HSE06 predicts that BaCu(SeO<sub>3</sub>)<sub>2</sub> (Pmn2<sub>1</sub>) has an electronic permittivity of 3.26, a refractive index of 1.81, a birefringence of 0.049, a reflectance below the gap of 0.083 and an electronic polarisability of 16.2 Å³ per formula unit.

r²SCAN with spin–orbit coupling predicts that holes in (H3O)2ZrF6 (C2/c) (remark: The holes are so heavy that they may hop rather than move in bands, which the calculation assumes) has a Seebeck coefficient at 600 K (doping 1e+18 per cm³) of 869 μV/K, a Seebeck coefficient at 600 K (doping 1e+19 per cm³) of 671 μV/K, a Seebeck coefficient at 600 K (doping 1e+20 per cm³) of 472 μV/K and a Seebeck coefficient at 600 K (doping 1e+21 per cm³) of 271 μV/K.

r2SCAN gives ordered Sr<sub>0.7</sub>Ca<sub>0.3</sub> (C2/m) a bulk modulus of 14 GPa.

r²SCAN with spin–orbit coupling gives AgTaTeO<sub>6</sub> (P-31c) (remark: The undoped crystal's own electrons and holes change the coefficient by 10 μV/K or more up to 10¹⁹ per cm³ at 900 K, and the second set's often at heavier doping and lower temperature too. Those values, of which some even have their sign reversed, hang on the gap, and on giving electrons and holes the same relaxation time. r2SCAN usually makes a gap too narrow. HSE06 gives these bands a gap of 2.26 eV) a undoped Seebeck coefficient with scattering by density of states (600 K) of -914 μV/K and a undoped Seebeck coefficient with scattering by density of states (900 K) of -635 μV/K.

HSE06 predicts that Rb<sub>2</sub>BiF<sub>6</sub> (P2<sub>1</sub>/c) has a sizes of the largest moments within atomic spheres (Bi) of 0.15 μB and a sizes of the largest moments within atomic spheres (F) of 0.13 μB.

r²SCAN+rVV10 predicts that the (111) face of galena (lead sulfide) (Fm-3m) (terminated by a half-occupied layer of Pb, with S beneath) has a surface energy of 0.55 J/m2.

r²SCAN with HSE06 band edges gives the point defect Pd<sub>i</sub> in B-tantalum pentoxide (remark: further charges may be stable) a zero phonon line (electron capture at charge +3) of 2.54 eV, a relaxation energy (electron capture at charge +3) of 1.08 eV, a mean phonon energy (electron capture at charge +3) of 55 meV, a lower bound on the Huang Rhys factor (electron capture at charge +3) of 19.7, a classical barrier to nonradiative capture (electron capture at charge +3) of 0.50 eV and an emission peak if radiative (electron capture at charge +3) of 1.46 eV.

derived from AMSET without the carriers' screening of phonons (r²SCAN's bands fitted to HSE06's, with spin-orbit coupling), and from the phonons' Boltzmann equation (r²SCAN) predicts that indium monosulfide (Pbca) (temperature: 300) has a peak figure of merit with holes at 600 K for the lattice scaled from 300 K of 0.080.

r²SCAN+rVV10 predicts that PtP<sub>2</sub>S<sub>6</sub> (C2) (at 300 K) has a median speed (heat carriers along the best direction) of 2.9 km/s and a median lifetime (heat carriers along the best direction) of 41 ps.

r²SCAN+rVV10 gives Ce<sub>4</sub>Te<sub>3</sub>S<sub>4</sub> (C2/m) a volume of 31.1 Å³/atom.

r²SCAN with HSE06 band edges predicts that the point defect Sb<sub>Ga</sub> in ordered GaSb<sub>0.125</sub>As<sub>0.875</sub> (F-43m) (site 16e at 0.62 0.62 0.62) (remark: further charges may be stable) has an emission width at 300 K (electron capture at charge +2) of 0.23 eV.

r²SCAN+rVV10 gives a-In-Ga-Zn-O (cation ratio In:Ga:Zn = 61:32:7) (remark: a learned potential made the glass; this method failed its lab check; its conductivities tend to be low) a Allen-Feldman thermal conductivity at 300 K of 0.777 W/(m K) and a thermal diffusivity at 300 K of 0.310 mm²/s.

r2SCAN gives Ca<sub>2</sub>CuAl<sub>2</sub> (Immm) a resistivity times mean free path along worst axis of 34.1 ×10⁻¹⁶ Ω m².

r²SCAN+rVV10 gives Li2Ca2N (R-3m) a bulk modulus of 20 GPa.

MS2 gives InAl<sub>2</sub>P<sub>2</sub>As (I-4m2) a hole mass (harmonic mean over directions) of 0.299 m_e.

r²SCAN with spin–orbit coupling gives V4Cr3Pt (P4/mmm) an orbital moments (spins along c, V) of -0.013 μB and an orbital moments (spins along a, V) of -0.011 μB.

r2SCAN gives TiNi4Pt7 (P-1) a states at Fermi level with spin-orbit coupling of 0.94 per eV per atom and a cohesive energy with spin-orbit coupling of 5.21 eV/atom.

r2SCAN predicts that Ta<sub>5</sub>W<sub>11</sub> (Pm) has a plasma frequency of 6.34 eV, a rms Fermi velocity of 8.37 ×10⁵ m/s, a resistivity times mean free path of 10.9 ×10⁻¹⁶ Ω m², a lowest plasma frequency of 6.29 eV, a highest plasma frequency of 6.39 eV and a resistivity times mean free path along best axis of 10.8 ×10⁻¹⁶ Ω m².

PBEsol predicts that SrAuPdSi<sub>2</sub> (I-4m2) has a phonon-limited resistivity at 300 K of 20.3 μΩ cm.

r2SCAN gives ThFeAsN (P4/nmm) a quadrupole coupling size (N) of 0.422 MHz and a highest NQR line (N) of 0.353 MHz.

HSE06 predicts that a MnRh<sub>6</sub>Al<sub>5</sub>(010) slab (Cmmm) (12.6 Å film) has a net magnetic moment of 0.41 μB/atom.

r2SCAN predicts that Pd<sub>4</sub>Cu<sub>2</sub>Au<sub>5</sub> (C2/m) has a resistivity times mean free path along worst axis of 14.8 ×10⁻¹⁶ Ω m².

r2SCAN predicts that CaLa<sub>2</sub>Co<sub>2</sub> (Cmmm) has a net magnetic moment of 0.00 μB/atom.

r2SCAN gives CrPt<sub>2</sub>Al<sub>4</sub> (R-3m) a nearest neighbours (Pt–Al) of 2.52 Å and a nearest neighbours (Cr–Al) of 2.67 Å.